First-principles data

1. Nb1 Se4 W1 in #8: DFT (LDA) cell volume (12 atoms) 242.5 Å³
2. ordered In₀.₅Ga₀.₅N in #160: DFT (PBE) cell volume (hexagonal axes) 167.0 Å³, number of atoms in the cell 12